Calculated properties

When KTlSiS3 [C2/m] is calculated with r2SCAN+rVV10, the energy above hull (E_hull) is 0.0 meV per atom, the energy of cohesion is 3.89 eV/atom, the density is 3.85 g/cm^3 and the energy of formation including the spin-orbit interaction is -0.976 eV/atom.

We ran AM05 on the (11-20) surface of MgHg2Zn2Te5 [R3m] (4.5 Å film) (remark: doubtful: it includes the strain energy of another functional's geometry) and found that its E_surf is 0.19 J/m².

When the neutral antimony vacancy (V_Sb) (site 3 of 3) in monoclinic AgSn2Sb3 [Cc, monoclinic] (vs. pure elements, 36 atoms/cell) is calculated with DFT (LDA) (remark: doubtful: it includes the strain energy of another functional's geometry), the formation enthalpy is 1.11 eV.

When tetragonal MgRh14Ir [P4/mmm, tetragonal] is calculated with DFT-r2SCAN, the shortest Rh–Rh distance is 2.67 Å, the distance between the nearest magnesium and rhodium atoms is 2.69 Å and the distance between the nearest rhodium and iridium atoms is 2.69 Å.

When orthorhombic ScPtZn [Cmcm, orthorhombic] is calculated with DFT-r2SCAN, the 400–700 nm absorption cross section per volume of a sphere in water in the small-particle limit is 21 μm²/μm³ and the 700–1350 nm absorption cross section per volume of a sphere in water in the small-particle limit is 6.1 μm²/μm³.

We ran r2SCAN+rVV10 shifted to the HSE06 gap on Na3Ce2AcTe6 [C2/m] and found that its calculated absorption onset relative to the band gap is 1.22 eV, its direct absorption onset at α = 10 μm⁻¹ is 3.74 eV, its direct absorption coefficient at 589 nm is 0.00 per μm and its photovoltaic efficiency limit of a 0.5 μm film from direct optical transitions is 4.5 %.

When hexagonal Pd6Ge2Si [P-6, hexagonal] is calculated with MACE-MPA-0 (machine-learned potential), the min. optical phonon freq. at Γ (imag. as negative) is 29.46 cm⁻¹.

We ran r2SCAN+rVV10 on tetragonal Cu2MgSiTe4 [I-42m, tetragonal] and found that its vibrational free energy at 50 K is 28 meV per atom, its vibrational free energy at 100 K is 22 meV per atom, its vibrational free energy at 200 K is -1 meV per atom, its vibrational free energy at 298 K is -36 meV per atom, its vibrational free energy at 600 K is -184 meV per atom and its vibrational free energy at 1000 K is -440 meV per atom.

We ran PBE0 on Y on Al's site next to interstitial O in alpha-Al2O3 [R-3c] (remark: Y_Al–O_i(-2) is lower with its parts further apart) and found that its E(0/2−) - E_VBM is 4.53 eV.

When a-Ti0.63Al0.2La0.17O1.81 is calculated with r2SCAN+rVV10 (remark: a learned potential made the glass), the mean Z*_Al is 3.18 e, the mean Z*_La is 4.44 e, the mean Z*_O is -2.45 e and the mean Z*_Ti is 4.88 e.

We ran DFT-r2SCAN on tetragonal BaPd2SnSb [P4/nmm, tetragonal] and found that its mean Bader atomic volume of barium is 25.9 Å^3, its mean Bader atomic volume of palladium is 22.8 Å^3, its mean Bader atomic volume of tin is 24.1 Å^3 and its mean Bader atomic volume of antimony is 26.3 Å^3.

When monoclinic AgGeSbO5 [C2/c, monoclinic] is calculated with DFT-r2SCAN, the elastic stiffness constant C46 is 17.0 GPa.